r2SCAN+rVV10 with HSE06 band edges run on ZnIn2TeSe3 (P1), Te vacancy finished: zero-phonon line for electron capture in charge state +2 = 1.08 eV, classical electron capture barrier ΔEb (initial charge +2) = 0.00 eV
r2SCAN+rVV10 run on Cl6LiOsTl (P-31c) finished: atomic volume = 26 A^3/atom
r2SCAN run on Cr3SiTa2 (P6_3/mmc) finished: average Bader volume per Ta atom = 14.9 Å3, average Bader volume per Cr atom = 12.0 Å3, average Bader volume per Si atom = 15.6 Å3
r2SCAN run on AsBe2P3Sn2 (C2) finished: energy offset between the first and second valence bands = 0.05 eV
r2SCAN+rVV10 run on LaPtSb (P6_3/mmc) finished: interband ε2 at 0.5 eV = 20, interband ε2 at 0.75 eV = 5.8, interband ε2 at 1 eV = 33, interband ε2 at 1.25 eV = 27, interband ε2 at 1.5 eV = 16, interband ε2 at 2 eV = 17
HSE06 run on ZrCuSiAs-type AsLaOZn, lanthanum on the zinc site (La_Zn) finished: (0/+) CTL above the VBM = 1.31 eV, (0/+) CTL below the CBM = 0.00 eV
r2SCAN run on BiCa2O6Sc (P2_1/c), neutral calcium vacancy defect (Vac_Ca), Ca-rich finished: change in net magnetisation = 0.0 Bohr magnetons
r2SCAN+rVV10 run on CrGeTe3 (R-3), neutral Te vacancy, Te-rich finished: formation energy before geometry optimization = 2.39 eV, change in net magnetisation = 0.0 Bohr magnetons
r2SCAN run on Ag2In2La3 (C2/m) finished: shear modulus μ = 20.7 GPa, E-modulus = 54.7 GPa, lateral contraction ratio ν = 0.32, density = 6.90 g/cm3, bulk modulus = 49.5 GPa, elastic anisotropy (universal index) = 0.65
r2SCAN run on Al2MnNi (P4/mmm) finished: unscreened Drude ħω_p = 6.18 eV, minimum Drude plasma frequency over polarization directions = 5.66 eV, lowest plasmon energy = 18.28 eV, fraction of incident sunlight absorbed by an opaque specimen = 44 %, VLT (10 nm film) = 30 %, hyperbolic spectral bandwidth Δ(ħω) = 0.00 eV
a model fitted to full electron-phonon transport (PBEsol, on bands fitted to HSE06's, with spin-orbit coupling) run on BeTe (F-43m) finished: highest direction-averaged hole power factor (PF), modeled by a fit to full matrix elements = 36 μW/(cm K²)
r2SCAN run on Sr2BiInO6 (Pn-3) finished: average Bader volume per Sr atom = 16.9 Å3, average Bader volume per Bi atom = 12.0 Å3, average Bader volume per In atom = 11.1 Å3, average Bader volume per O atom = 14.4 Å3
PBEsol run on CoCrRhSe4 (Cm), spins parallel finished: net magnetization = 0.4 μB per atom
r2SCAN run on GaNZr2(21-30) surface (P6_3/mmc) finished: surface energy = 1.8 J/m^2
r2SCAN+D3(BJ)-ATM+SOC run on AgBa2LiP2(11-20) surface (P-6m2), 8.9 Å film finished: surface electron affinity (EA) = 2.2 eV
LDA run on CoPtRh2 (I-4m2) (remark: doubtful: it includes the strain energy of another functional's geometry) finished: ΔHf = 0.0 eV atom⁻¹